DFT results

HSE06 hybrid DFT gives Pt2InS3 (P-3m1, trigonal) a calculated band gap of 0.0 eV.

DD-r²SCANH predicts that cubic Cs2NaAlF6 (under biaxial strain of -2% in the (001) plane) has a calculated band gap of 12.5 eV.

vdW-DF2 predicts that ordered Mg0.75Zn0.25O (Pmmm, orthorhombic) has a calculated band gap of 2.8 eV.

HSE06 hybrid DFT gives CsV2OS2 (P4/mmm) a calculated band gap of 0.0 eV.

r2SCAN meta-GGA predicts that Ba2Ta2O7 (Cmcm) has a calculated band gap of 3.5 eV.

HSE06 hybrid DFT gives Fr2KGa3F12 (R-3m) a calculated band gap of 7.9 eV.

HSE06 hybrid DFT predicts that YScTe3 (P21/m, monoclinic) has a calculated band gap of 1.0 eV.

HSE06 hybrid DFT gives NaLiMoF6 (C2/c, monoclinic) a calculated band gap of 2.3 eV.

HSE12 gives HfGeN2O (I4mm, tetragonal) a calculated band gap of 1.4 eV.

HSE06 hybrid DFT predicts that Tl2PbS3 (Immm, orthorhombic) has a calculated band gap of 0.0 eV.

r²SCAN+rVV10 predicts that ZnMnGa4Se8 (P-4, tetragonal) has a calculated band gap of 2.0 eV.

HSE06 hybrid DFT gives Ba2AgLiTe2F2 (P-4m2, tetragonal) a calculated band gap of 2.9 eV.